First-principles data

Q: What does r2SCAN give for HgBr (I4/mmm)?
A: The electron DOS mass is 0.77 m_e, the smallest principal value of the conduction-band effective mass tensor is 0.16 m_e, the electron effective mass in the heaviest direction is 0.86 m_e, the splitting between the lowest and next conduction bands at the conduction band minimum is 4.85 eV, the density of states effective mass of holes m$_{dh}$ is 4.13 m_e and the smallest principal effective mass of holes is 0.63 m_e.

Task: estimate the r²SCAN+rVV10 result for AuCsI$_2$Br (I4/mmm).
Answer: electron DOS mass 1.38 m_e, smallest principal value of the conduction-band effective mass tensor 0.13 m_e, splitting between the lowest and next conduction bands at the conduction band minimum 2.36 eV, density of states effective mass of holes m$_{dh}$ 0.84 m_e, smallest principal effective mass of holes 0.13 m_e and m$_h$* along the heaviest direction 1.83 m_e

Q: What does r2SCAN give for LiFeSe2 (I-42d)?
A: The electron DOS mass is 1.89 m_e, the smallest principal value of the conduction-band effective mass tensor is 1.79 m_e, the electron effective mass in the heaviest direction is 2.46 m_e, the splitting between the lowest and next conduction bands at the conduction band minimum is 0.30 eV, the density of states effective mass of holes m$_{dh}$ is 1.82 m_e and the smallest principal effective mass of holes is 0.98 m_e.

Q: What does r²SCAN+rVV10 give for KSbSe$_2$ (R$\bar{3}$m)?
A: The electron DOS mass is 0.29 m_e, the smallest principal value of the conduction-band effective mass tensor is 0.15 m_e, the electron effective mass in the heaviest direction is 1.33 m_e, the splitting between the lowest and next conduction bands at the conduction band minimum is 1.26 eV, the density of states effective mass of holes m$_{dh}$ is 9.57 m_e and the smallest principal effective mass of holes is 0.78 m_e.

Task: estimate the r2SCAN result for AsP (Cmc2$_1$).
Answer: electron DOS mass 0.75 m_e, smallest principal value of the conduction-band effective mass tensor 0.21 m_e, electron effective mass in the heaviest direction 1.64 m_e, splitting between the lowest and next conduction bands at the conduction band minimum 2.15 eV, density of states effective mass of holes m$_{dh}$ 0.65 m_e and smallest principal effective mass of holes 0.20 m_e

Q: What does r2SCAN give for chalcopyrite SnCdP$_2$ (I$\bar{4}$2d)?
A: The electron DOS mass is 0.08 m_e, the smallest principal value of the conduction-band effective mass tensor is 0.08 m_e, the electron effective mass in the heaviest direction is 0.08 m_e, the splitting between the lowest and next conduction bands at the conduction band minimum is 1.01 eV, the density of states effective mass of holes m$_{dh}$ is 0.48 m_e and the smallest principal effective mass of holes is 0.32 m_e.
As measured, SnCdP2 (I-42d) has an electron mass of 0.035 m_e (density-of-states).

Task: estimate the r2SCAN result for InBaSbO (Pmn2$_1$).
Answer: electron DOS mass 0.48 m_e, smallest principal value of the conduction-band effective mass tensor 0.13 m_e, electron effective mass in the heaviest direction 1.60 m_e, splitting between the lowest and next conduction bands at the conduction band minimum 0.19 eV, density of states effective mass of holes m$_{dh}$ 1.44 m_e and smallest principal effective mass of holes 0.13 m_e

Q: What does r²SCAN+rVV10 give for BaAg2Te2 (Pnma)?
A: The electron DOS mass is 0.66 m_e, the smallest principal value of the conduction-band effective mass tensor is 0.21 m_e, the electron effective mass in the heaviest direction is 1.33 m_e, the splitting between the lowest and next conduction bands at the conduction band minimum is 0.33 eV, the density of states effective mass of holes m$_{dh}$ is 0.73 m_e and the smallest principal effective mass of holes is 0.22 m_e.

Q: What does r²SCAN+rVV10 give for CdOHBr (P6$_3$mc)?
A: The electron DOS mass is 0.27 m_e, the smallest principal value of the conduction-band effective mass tensor is 0.25 m_e, the electron effective mass in the heaviest direction is 0.29 m_e, the splitting between the lowest and next conduction bands at the conduction band minimum is 2.55 eV, the density of states effective mass of holes m$_{dh}$ is 6.79 m_e and the smallest principal effective mass of holes is 1.81 m_e.

Task: estimate the r2SCAN result for CaSiN$_2$ (I$\bar{4}$2d).
Answer: electron DOS mass 6.09 m_e, smallest principal value of the conduction-band effective mass tensor 1.57 m_e, electron effective mass in the heaviest direction 1.77 m_e, splitting between the lowest and next conduction bands at the conduction band minimum 0.87 eV, density of states effective mass of holes m$_{dh}$ 3.53 m_e and smallest principal effective mass of holes 1.24 m_e

Q: What does r²SCAN+rVV10 give for CrNa$_2$Se$_2$ (Ibam)?
A: The electron DOS mass is 8.43 m_e, the smallest principal value of the conduction-band effective mass tensor is 2.30 m_e, the electron effective mass in the heaviest direction is 13 m_e, the splitting between the lowest and next conduction bands at the conduction band minimum is 0.29 eV, the density of states effective mass of holes m$_{dh}$ is 5.10 m_e and the smallest principal effective mass of holes is 3.63 m_e.

Q: What does r2SCAN give for CdSrNa$_2$Sb$_2$ (Pmc2$_1$)?
A: The electron DOS mass is 0.11 m_e, the smallest principal value of the conduction-band effective mass tensor is 0.10 m_e, the electron effective mass in the heaviest direction is 0.16 m_e, the splitting between the lowest and next conduction bands at the conduction band minimum is 0.59 eV, the density of states effective mass of holes m$_{dh}$ is 1.33 m_e and the smallest principal effective mass of holes is 0.21 m_e.

Q: What does r2SCAN give for Se$_2$S (P3m1)?
A: The electron DOS mass is 0.14 m_e, the smallest principal value of the conduction-band effective mass tensor is 0.11 m_e, the electron effective mass in the heaviest direction is 0.28 m_e, the splitting between the lowest and next conduction bands at the conduction band minimum is 0.57 eV, the density of states effective mass of holes m$_{dh}$ is 1.84 m_e and the smallest principal effective mass of holes is 0.35 m_e.

Task: estimate the r2SCAN result for BiSCl (Pnma).
Answer: electron DOS mass 1.93 m_e, smallest principal electron effective mass from r2SCAN 0.32 m_e, electron effective mass in the heaviest direction 1.85 m_e, splitting between the lowest and next conduction bands at the conduction band minimum 0.15 eV, density of states effective mass of holes m$_{dh}$ 2.67 m_e and smallest principal effective mass of holes 1.49 m_e

Q: What does r2SCAN give for Nb$_2$BaO$_4$ (Pbcm)?
A: The electron DOS mass is 4.52 m_e, the smallest principal value of the conduction-band effective mass tensor is 1.10 m_e, the electron effective mass in the heaviest direction is 2.38 m_e, the splitting between the lowest and next conduction bands at the conduction band minimum is 0.29 eV, the density of states effective mass of holes m$_{dh}$ is 0.58 m_e and the smallest principal effective mass of holes is 0.57 m_e.

Q: What does r²SCAN+rVV10 give for InTeI (P6$_3$mc)?
A: The electron DOS mass is 0.17 m_e, the smallest principal value of the conduction-band effective mass tensor is 0.16 m_e, the electron effective mass in the heaviest direction is 0.25 m_e, the splitting between the lowest and next conduction bands at the conduction band minimum is 0.79 eV, the density of states effective mass of holes m$_{dh}$ is 2.85 m_e and the smallest principal effective mass of holes is 1.49 m_e.

Task: estimate the r²SCAN+rVV10 result for Al$_5$Lu$_3$C$_6$ (P31m).
Answer: electron DOS mass 1.66 m_e, smallest principal value of the conduction-band effective mass tensor 0.27 m_e, electron effective mass in the heaviest direction 2.97 m_e, splitting between the lowest and next conduction bands at the conduction band minimum 1.94 eV, density of states effective mass of holes m$_{dh}$ 0.82 m_e and smallest principal effective mass of holes 0.33 m_e

Task: estimate the r²SCAN+rVV10 result for AlAgS$_2$ (P3m1).
Answer: electron DOS mass 0.54 m_e, smallest principal value of the conduction-band effective mass tensor 0.34 m_e, electron effective mass in the heaviest direction 0.35 m_e, splitting between the lowest and next conduction bands at the conduction band minimum 3.03 eV, density of states effective mass of holes m$_{dh}$ 3.58 m_e and smallest principal effective mass of holes 0.81 m_e

Task: estimate the r²SCAN+rVV10 result for InCd$_2$AgSe$_4$ (Pmn2$_1$).
Answer: electron DOS mass 0.09 m_e, smallest principal value of the conduction-band effective mass tensor 0.09 m_e, electron effective mass in the heaviest direction 0.10 m_e, splitting between the lowest and next conduction bands at the conduction band minimum 1.43 eV, density of states effective mass of holes m$_{dh}$ 1.22 m_e and smallest principal effective mass of holes 0.66 m_e

Q: What does r²SCAN+D4 give for BiCl$_3$ (Immm)?
A: The electron DOS mass is 1.74 m_e, the minimum energy separation to the next conduction band for states near the CBM is 1.82 eV, the smallest principal value of the conduction-band effective mass tensor is 0.08 m_e, the splitting between the lowest and next conduction bands at the conduction band minimum is 2.00 eV, the density of states effective mass of holes m$_{dh}$ is 3.82 m_e and the smallest energy separation to the next band among states near the valence band maximum is 0.74 eV.

Q: What does r²SCAN+rVV10 give for Hg$_4$As$_2$BrCl (Pmma)?
A: The electron DOS mass is 0.13 m_e, the smallest principal value of the conduction-band effective mass tensor is 0.05 m_e, the electron effective mass in the heaviest direction is 0.23 m_e, the splitting between the lowest and next conduction bands at the conduction band minimum is 1.13 eV, the density of states effective mass of holes m$_{dh}$ is 1.97 m_e and the smallest principal effective mass of holes is 0.17 m_e.

Q: What does r²SCAN+rVV10 give for B2SeS (P63mc)?
A: The electron DOS mass is 2.47 m_e, the smallest principal value of the conduction-band effective mass tensor is 0.34 m_e, the electron effective mass in the heaviest direction is 1.08 m_e, the splitting between the lowest and next conduction bands at the conduction band minimum is 0.38 eV, the density of states effective mass of holes m$_{dh}$ is 0.90 m_e and the smallest principal effective mass of holes is 0.26 m_e.

Q: What does r²SCAN+D4 give for HgIBr (Pmmn)?
A: The electron DOS mass is 0.24 m_e, the minimum energy separation to the next conduction band for states near the CBM is 1.14 eV, the smallest principal value of the conduction-band effective mass tensor is 0.21 m_e, the electron effective mass in the heaviest direction is 0.29 m_e, the splitting between the lowest and next conduction bands at the conduction band minimum is 1.32 eV and the density of states effective mass of holes m$_{dh}$ is 1.84 m_e.

Task: estimate the r²SCAN+rVV10 result for MnBr$_3$ (P3$_1$).
Answer: electron DOS mass 3.74 m_e, smallest principal value of the conduction-band effective mass tensor 2.14 m_e, electron effective mass in the heaviest direction 5.90 m_e, splitting between the lowest and next conduction bands at the conduction band minimum 0.33 eV, density of states effective mass of holes m$_{dh}$ 0.84 m_e and smallest principal effective mass of holes 1.22 m_e

Q: What does r2SCAN give for HfNI (Pmmn)?
A: The electron DOS mass is 1.23 m_e, the smallest principal value of the conduction-band effective mass tensor is 0.29 m_e, the splitting between the lowest and next conduction bands at the conduction band minimum is 1.68 eV, the density of states effective mass of holes m$_{dh}$ is 0.67 m_e, the smallest principal effective mass of holes is 0.18 m_e and the m$_h$* along the heaviest direction is 1.72 m_e.

Q: What does r²SCAN+rVV10 give for SnPtS (Pca2$_1$)?
A: The electron DOS mass is 0.62 m_e, the smallest principal value of the conduction-band effective mass tensor is 0.20 m_e, the electron effective mass in the heaviest direction is 0.33 m_e, the splitting between the lowest and next conduction bands at the conduction band minimum is 0.63 eV, the density of states effective mass of holes m$_{dh}$ is 1.84 m_e and the smallest principal effective mass of holes is 0.31 m_e.

Task: estimate the r2SCAN result for Nb$_2$SrO$_4$ (Pbcm).
Answer: electron DOS mass 2.60 m_e, smallest principal value of the conduction-band effective mass tensor 0.87 m_e, electron effective mass in the heaviest direction 1.26 m_e, splitting between the lowest and next conduction bands at the conduction band minimum 0.56 eV, density of states effective mass of holes m$_{dh}$ 0.67 m_e and smallest principal effective mass of holes 0.62 m_e

Q: What does r2SCAN give for SnMg$_2$O$_4$ (R3m)?
A: The electron DOS mass is 0.29 m_e, the smallest principal value of the conduction-band effective mass tensor is 0.29 m_e, the electron effective mass in the heaviest direction is 0.32 m_e, the splitting between the lowest and next conduction bands at the conduction band minimum is 3.22 eV, the density of states effective mass of holes m$_{dh}$ is 6.78 m_e and the smallest principal effective mass of holes is 2.96 m_e.

Q: What does r²SCAN+rVV10 give for Ga$_2$BaSe$_4$ (Cccm)?
A: The electron DOS mass is 0.37 m_e, the smallest principal value of the conduction-band effective mass tensor is 0.35 m_e, the electron effective mass in the heaviest direction is 0.41 m_e, the splitting between the lowest and next conduction bands at the conduction band minimum is 1.36 eV, the density of states effective mass of holes m$_{dh}$ is 2.42 m_e and the smallest principal effective mass of holes is 0.76 m_e.

Q: What does r²SCAN+rVV10 give for InSeBr (R3m)?
A: The electron DOS mass is 0.96 m_e, the smallest principal value of the conduction-band effective mass tensor is 0.41 m_e, the electron effective mass in the heaviest direction is 0.56 m_e, the splitting between the lowest and next conduction bands at the conduction band minimum is 2.97 eV, the density of states effective mass of holes m$_{dh}$ is 4.17 m_e and the smallest principal effective mass of holes is 0.83 m_e.

Task: estimate the r2SCAN result for HfBa$_2$S$_4$ (I4/mmm).
Answer: electron DOS mass 0.93 m_e, smallest principal value of the conduction-band effective mass tensor 0.20 m_e, splitting between the lowest and next conduction bands at the conduction band minimum 1.01 eV, density of states effective mass of holes m$_{dh}$ 2.23 m_e, smallest principal effective mass of holes 0.57 m_e and m$_h$* along the heaviest direction 1.76 m_e

Task: estimate the r2SCAN result for Ga$_2$BeSe$_4$ (I$\bar{4}$2m).
Answer: electron DOS mass 0.22 m_e, smallest principal value of the conduction-band effective mass tensor 0.17 m_e, electron effective mass in the heaviest direction 0.27 m_e, splitting between the lowest and next conduction bands at the conduction band minimum 1.24 eV, density of states effective mass of holes m$_{dh}$ 1.64 m_e and smallest principal effective mass of holes 0.70 m_e